With DFT (r2SCAN), we obtain for Cu2CdSiSe4(102) (I-42m) (Se termination above Cu2CdSiSe2) a calculated gap at face of 0.75 eV.

With DFT (r2SCAN), we obtain for the (110) face of AgGaS2 (silver gallium disulfide) (Pna21) (AgS termination above Ag) a calculated gap at face of 1.30 eV.

With DFT (r2SCAN), we obtain for the (103) surface of Na3Ca2BiO6 (Fddd) (ending in O over Na3Ca2BiO4) a calculated gap at face of 1.46 eV.

With r²SCAN+U, we obtain for the (0001) surface of Sr2La2CoW2O12 (R-3m) (ending in Sr over 3 O) a calculated gap at face of 2.31 eV.

With DFT (r2SCAN), we obtain for the (01-1) face of KGdMo2O8 (potassium gadolinium double molybdate) (P-1) (O termination above O and 2 O) a calculated gap at face of 3.68 eV.

Calculations on K2AuSb(310) (Cmcm) (a half layer of K termination above Sb, a half layer of K and 2 Au) with r²SCAN+rVV10 yield a calculated gap at face of 1.19 eV.

With r²SCAN+rVV10, we obtain for BaSm2S4(001) (Pnma) (S termination above S and Ba) (remark: 4f levels left out) a calculated gap at face of 2.01 eV.

Calculations on double perovskite Ba2MgUO6(110) (a half layer of O termination above Ba2MgUO2) with DFT (r2SCAN) yield a calculated gap at face of 1.53 eV.

Calculations on the (010) surface of ZnFe2(AsO4)2(OH)2 (P21/c) (ending in OH (out of FeAsO3H) over O, FeAsO2 (out of FeAsO3H), O, Zn, O and FeAsO3H) with r²SCAN+U yield a calculated gap at face of 1.26 eV.

With DFT (r2SCAN), we obtain for LaSb3O9(001) (Cmcm) (a half layer of LaO termination above O) a calculated gap at face of 1.99 eV.

Calculations on Pb2PdBr6(100) (P21/c) (Br termination above Pb) with r²SCAN+rVV10 yield a calculated gap at face of 1.34 eV.

With r²SCAN+rVV10, we obtain for CdBeTe2(110) (Pmc21) (CdBeTe termination above Te) a calculated gap at face of 1.89 eV.

With r²SCAN+rVV10, we obtain for KB5O7(OH)2·H2O(100) (P21/c) (H termination above O2H) a calculated gap at face of 6.54 eV.

Calculations on Cs2CrH4F10(001) (P21/c) (a half layer of F termination above H, a half layer of F and Cs) with r²SCAN+U yield a calculated gap at face of 0.99 eV.

With r²SCAN+rVV10, we obtain for BaHfTe3(101) (Pnma) (a half layer of Te termination above Ba) a calculated gap at face of 0.17 eV.

Calculations on double perovskite Ca2CoTeO6(010) (O termination above O) with r²SCAN+U yield a calculated gap at face of 2.65 eV.

With DFT (r2SCAN), we obtain for CuAl2Si2O7F2(010) (Pnma) (F termination above Al) a calculated gap at face of 2.03 eV.

With r²SCAN+U, we obtain for the (110) surface of MnFeO(BO3) (Pnma) (ending in half a plane of O over B) a calculated gap at face of 0.40 eV.

Calculations on the (110) surface of Sr(H2PO2)2 (C2/c) (ending in H over half a plane of O and P) with r²SCAN+rVV10 yield a calculated gap at face of 5.94 eV.

Calculations on BaCuTe2O7(010) (Ama2) (Ba termination above 2 O) with DFT (r2SCAN) yield a calculated gap at face of 1.53 eV.

Calculations on the (110) surface of Mg2SnO4 (P4122) (ending in half a plane of Mg over MgO2) with DFT (r2SCAN) yield a calculated gap at face of 3.17 eV.